Calculated properties

[DFT-PBEsol] tetragonal WSi₂: cell volume V = 80.11 Å³, number of atoms in the cell = 6
[DFT-r2SCAN] tetragonal BaZnTiSe₄ (barium zinc titanium selenide) (P4/nbm, #125): cell volume V (14 atoms) = 417.8 Å³
[WC] tetragonal ZrTiSe₄ (zirconium titanium selenide) (P4̄m2, #115): cell volume V = 132.2 Å³, number of formula units Z = 1
[DFT-r2SCAN] cubic MgCd₃O₄ (magnesium cadmium oxide) (P4̄3m, #215): cell volume V (8 atoms) = 120.2 Å³, volume per atom = 15.02 Å³
[DFT-PBEsol] V5IrSi2 (P-4m2): cell volume V = 100.9 Å³, number of formula units Z = 1
[HSE12s] triclinic Ni-Cu compound NiCu₆ (P1̄, #2): cell volume V (Z = 1) = 82.77 Å³, volume per atom = 11.82 Å³
[DFT-r2SCAN] monoclinic BaLa₂TiO₆ (barium lanthanum titanium oxide) (Pc, #7): cell volume V (20 atoms) = 301.0 Å³, volume per atom = 15.05 Å³
[DFT-r2SCAN] tetragonal W₂Si (tungsten silicide) (I4/mcm, #140): cell volume V (12 atoms) = 172.9 Å³
[DFT-PBEsol] Hf2OsIn (P4/mmm): cell volume V (Z = 1) = 76.76 Å³
[DFT-r2SCAN] monoclinic CeGd₃S₆ (cerium gadolinium sulfide) (P2₁/m, #11): cell volume V = 490.2 Å³, number of formula units Z = 2
[DFT-r2SCAN] hexagonal Li₂Ta₂N₃ (lithium tantalum nitride) (P6₃/mmc, #194): cell volume V (Z = 2) = 134.3 Å³
[DFT-PBEsol] MgIn4GaO8 (R3m): cell volume V (hexagonal axes) = 543.5 Å³, number of formula units Z = 3